Computed values

Task: estimate the r²SCAN+rVV10 result for TmNdK2S4 [P2/m, #10].
Answer: electron mass (along b) 0.47 m_e, electron mass (at 6° from the normal to the bc plane) 0.57 m_e and electron mass (at 6° from c) 0.81 m_e

Task: estimate the HSE06 result for lithium incorporated on the cadmium sublattice in ZnCd3S4 [P-43m, #215].
Answer: transition level above valence band (+1/-1) 0.40 eV and transition level below conduction band (+1/-1) 1.93 eV

Q: What does r²SCAN+rVV10 give for GeO2–TiO2 glass (51 mol% GeO2, 49 mol% TiO2) (remark: a learned potential made the glass)?
A: The density is 3.841 g/cm³, the Young's modulus is 71.861 GPa, the mean coordination of the cations is 4.740, the mean bond length is 1.839 Å and the formation energy is -2.466 eV/atom.

Q: What does rev-vdW-DF2 give for AgCuAl2S4 [I-4]?
A: The density is 3.70 g/cm³ and the energy above competing phases is 12 meV/atom.

Q: What does r2SCAN give for ZrCd2F8 [I-42m, #121]?
A: The calculated band gap is 5.44 eV.

Q: What does r2SCAN give for Ni2Co2AsP [Imma, #74]?
A: The highest zone-centre vibration of the computed cell is 455.9 cm⁻¹.

Task: estimate the r2SCAN result for Co3Ti2Si [P63/mmc, #194].
Answer: states at the Fermi level per eV per atom of its element (Ti 3d) 0.94, states at the Fermi level per eV per atom of its element (Co 3d) 0.87 and states at the Fermi level per eV per atom of its element (Si 3p) 0.34

Task: estimate the r2SCAN result for BaSi6ON8 [Imm2, #44] (T/K = 600).
Answer: lattice thermal conductivity within one 100 nm grain (a) 5.7 W/(m K), lattice thermal conductivity within one 100 nm grain (b) 5.2 W/(m K) and lattice thermal conductivity within one 100 nm grain (c) 7.6 W/(m K)

Task: estimate the r2SCAN result for Ni2Hf4SbP [Pm, #6].
Answer: interband ε2 (0.5 eV) 54, interband ε2 (0.75 eV) 47, interband ε2 (1 eV) 33, interband ε2 (1.25 eV) 24, interband ε2 (1.5 eV) 17 and interband ε2 (2 eV) 14

Task: estimate the r2SCAN result for HfAgAuZn [F-43m].
Answer: absorption of a small sphere in water (400 to 700 nm) 19 μm²/μm³ and absorption of a small sphere in water (700 to 1350 nm) 4.6 μm²/μm³

Task: estimate the r2SCAN result for Pd3YSi [P4mm, #99].
Answer: electrons per atom (filled shells, Y 4d) 1.8, band centre from the Fermi level (filled shells, Y 4d) -2.86 eV, electrons per atom (filled shells, Pd 4d) 9.3, band centre from the Fermi level (filled shells, Pd 4d) -3.61 eV, electrons per atom (filled shells, Si 3p) 2.8 and band centre from the Fermi level (filled shells, Si 3p) -3.99 eV

Task: estimate the r2SCAN result for fluorine in an interstitial site at the Si(110)/C49-TiSi2(021) interface (2D concentration of 1.19×10¹⁴ atoms per cm²) (remark: another sort of site lies lower; the contact is strongly strained; an idealized interface; this method failed its lab check).
Answer: segregation energy (from the interior of Si) -2.42 eV, segregation energy (from the interior of C49-TiSi2) -3.69 eV and partition energy (inside C49-TiSi2 less inside Si) 1.27 eV

Q: What does r2SCAN give for PdCo4Hf [F-43m, #216]?
A: The volume is 13.0 Å³ per atom.

Task: estimate the r2SCAN result for Os2ErSi2 [I4/mmm, #139].
Answer: reflectance (450 nm) 36 %, reflectance (550 nm) 37 %, reflectance (633 nm) 41 % and reflectance (650 nm) 45 %

Task: estimate the r²SCAN+rVV10 result for the 237Np Mössbauer spectrum of NpBr6Cl [C2/m].
Answer: isomer shift against NpAl2 (Np) -17 mm/s

Task: estimate the r2SCAN result for ScMgRh4Ga2 [P4/mmm].
Answer: elastic constant (C11) 297 GPa, elastic constant (C12) 113 GPa, elastic constant (C13) 122 GPa, elastic constant (C33) 289 GPa, elastic constant (C44) 91.1 GPa and elastic constant (C66) 86.9 GPa

Task: estimate the r2SCAN result for ZnPt6Rh [P4/mmm, #123].
Answer: states at the Fermi level per eV per atom of its element (Rh 4d) 1.81, states at the Fermi level per eV per atom of its element (Pt 5d) 1.09 and states at the Fermi level per eV per atom of its element (Zn 3d) 0.011

Task: estimate the r2SCAN result for CuCo4S8 [F-43m].
Answer: states at the Fermi level per eV per atom of its element (Cu 3d) 0.52, states at the Fermi level per eV per atom of its element (Co 3d) 0.78 and states at the Fermi level per eV per atom of its element (S 3p) 0.59

Q: What does r²SCAN+U give for NpTaO5 [C2/c]?
A: The calculated band gap is 2.01 eV.

Task: estimate the r2SCAN result for Al6MgO10 [Cm, #8].
Answer: electron Frohlich coupling 2.36, electron polaron binding 242 meV and mean longitudinal polar phonon 100 meV

Task: estimate the r2SCAN result for a substitutionally disordered alloy of Nb3Te0.5Pb0.5 [Pm-3n, #223].
Answer: volume 18.7 Å³ per atom

Q: What does r²SCAN+rVV10 give for ZnMnBaP [P4/nmm, #129]?
A: The nearest neighbours (Mn–P) is 2.43 Å, the nearest neighbours (Zn–Zn) is 2.81 Å and the nearest neighbours (Ba–P) is 3.29 Å.

Task: estimate the r²SCAN+rVV10 result for the Mössbauer signal from 119Sn nuclei in SnZnK2Te4 [I-42m, #121].
Answer: isomer shift against CaSnO3 or SnO2 (Sn) 1.84 mm/s, quadrupole splitting (Sn) 0.14 mm/s, field gradient Vzz (Sn) -1.71 ×10²¹ V/m² and field gradient's asymmetry (Sn) 0.00

Q: What does r2SCAN give for PdLa2Ge3 [Fmmm, #69]?
A: The volume is 23.3 Å³ per atom.